Calculations on LiRu2Si in Fm-3m with DFT-r2SCAN yield a theoretical density of 8.23 g/cm³, a cohesive energy of 5.05 eV atom⁻¹ and a density of states at the Fermi energy of 0.89 per eV per atom. Calculations on Dy3AgGeS7 in P63 with DFT-r2SCAN yield a theoretical density of 5.95 g/cm³ and a decomposition energy ΔE_d (compound minus competing phases) of 9 meV/atom. Calculations on orthorhombic Ca2Si in Pnma with DFT-r2SCAN yield a theoretical density of 2.18 g/cm³, a decomposition energy ΔE_d (compound minus competing phases) of -43 meV/atom and a cohesive energy of 3.49 eV atom⁻¹. Experiment gives it a density of 2.12 g/cm³ (X-ray density). With DFT-r2SCAN, we obtain for CaP2Se6Sn in P1 a theoretical density of 4.46 g/cm³ and a cohesive energy of 3.39 eV atom⁻¹. Calculations on KAlTe2 (potassium aluminum telluride) in I-4m2 with DFT-r2SCAN yield a theoretical density of 4.01 g/cm³, a decomposition energy ΔE_d (compound minus competing phases) of 63 meV/atom and a cohesive energy of 3.15 eV atom⁻¹. With DFT-r2SCAN, we obtain for MgIrO4 (magnesium iridium oxide) in I41md a theoretical density of 7.21 g/cm³, a cohesive energy of 4.82 eV atom⁻¹ and a density of states at the Fermi energy of 0.062 per eV per atom. With r2SCAN+D4, we obtain for Br2H2Si in Cmc21 a theoretical density of 2.42 g/cm³ and a decomposition energy ΔE_d (compound minus competing phases) of 14 meV/atom. With DFT-r2SCAN, we obtain for TlYI4 (thallium yttrium iodide) in P4/mmm a theoretical density of 5.30 g/cm³, a decomposition energy ΔE_d (compound minus competing phases) of 252 meV/atom and a cohesive energy of 2.97 eV atom⁻¹. With DFT-PBE, we obtain for Er(OH)2Cl in P21/m a theoretical density of 5.43 g/cm³ and a decomposition energy ΔE_d (compound minus competing phases) of -7 meV/atom. Calculations on WVN (tungsten vanadium nitride) in R3m with DFT-PBEsol yield a theoretical density of 12.41 g/cm³, an avg. NN distance r_NN of 2.049 angstrom, an a-axis lattice constant of 2.828 angstrom, a unit cell dimension c of 14.42 angstrom and a ⟨d_NN⟩ (V site, 3-fold coordination) of 2.017 angstrom. With DFT-r2SCAN, we obtain for Ti6NbC (titanium niobium carbide) in P-3m1 a theoretical density of 5.07 g/cm³, a decomposition energy ΔE_d (compound minus competing phases) of 98 meV/atom, a cohesive energy of 5.45 eV atom⁻¹ and a density of states at the Fermi energy of 1.05 per eV per atom. Calculations on FOSc in Fddd with DFT-r2SCAN yield a theoretical density of 3.81 g/cm³, a decomposition energy ΔE_d (compound minus competing phases) of 35 meV/atom and a cohesive energy of 6.62 eV atom⁻¹. Calculations on BaMg5P4 (barium magnesium phosphide) in P-3m1 with DFT-r2SCAN yield a theoretical density of 2.86 g/cm³, a decomposition energy ΔE_d (compound minus competing phases) of 31 meV/atom and a cohesive energy of 3.36 eV atom⁻¹. With DFT-r2SCAN, we obtain for Mn3Ge2Sb in Cmcm a theoretical density of 6.68 g/cm³, a decomposition energy ΔE_d (compound minus competing phases) of 39 meV/atom, a cohesive energy of 3.47 eV atom⁻¹ and a density of states at the Fermi energy of 0.34 per eV per atom. With DFT-r2SCAN, we obtain for CsScTi2O6 (cesium scandium titanium oxide) in Imm2 a theoretical density of 4.07 g/cm³, a decomposition energy ΔE_d (compound minus competing phases) of 24 meV/atom and a cohesive energy of 6.38 eV atom⁻¹. With DFT-PBE, we obtain for K2Re3As3 (potassium rhenium arsenide) in P-6m2 a theoretical density of 7.27 g/cm³, a cohesive energy of 4.52 eV atom⁻¹ and a density of states at the Fermi energy of 0.68 per eV per atom. With r2SCAN+D4, we obtain for B2Mo2Se5Te in P3m1 a theoretical density of 6.14 g/cm³. With DFT-PBEsol, we obtain for Au2Zn2Sn intermetallic in I4/mmm a theoretical density of 11.72 g/cm³ and a density of states at the Fermi energy of 0.28 per eV per atom. Calculations on B2ClLaO4 in C2 with DFT-r2SCAN yield a theoretical density of 3.98 g/cm³, a decomposition energy ΔE_d (compound minus competing phases) of -5 meV/atom and a cohesive energy of 6.58 eV atom⁻¹. With DFT-r2SCAN, we obtain for C11H6O10 in P21/c a theoretical density of 1.55 g/cm³, a decomposition energy ΔE_d (compound minus competing phases) of 91 meV/atom and a cohesive energy of 5.46 eV atom⁻¹. Calculations on Zr3AuN (zirconium gold nitride) in I4/mcm with r2SCAN+rVV10 yield a theoretical density of 9.25 g/cm³, a decomposition energy ΔE_d (compound minus competing phases) of 67 meV/atom, a cohesive energy of 6.42 eV atom⁻¹ and a density of states at the Fermi energy of 0.67 per eV per atom. With DFT-r2SCAN, we obtain for Li2AuAl intermetallic in F-43m a theoretical density of 6.73 g/cm³, a decomposition energy ΔE_d (compound minus competing phases) of -42 meV/atom, a cohesive energy of 3.07 eV atom⁻¹ and a density of states at the Fermi energy of 0.29 per eV per atom. With r2SCAN+rVV10, we obtain for KVF6 (potassium vanadium fluoride) in R-3 a theoretical density of 3.19 g/cm³, a decomposition energy ΔE_d (compound minus competing phases) of -115 meV/atom and a cohesive energy of 4.52 eV atom⁻¹. Calculations on Ba2TiO4 (barium titanium oxide) in C2/m with DFT-PBEsol yield a theoretical density of 5.33 g/cm³. Experiment gives Ba2TiO4 (P21/c) a density of 5.3 g/cm³ (pycnometric).